Calculated properties

Formula, Symmetry, Functional, Static relative permittivity
Na2CdI4, Cmmm, DFT-PBEsol, 7.6
KCN3, P1, DFT-HSE06, 5.0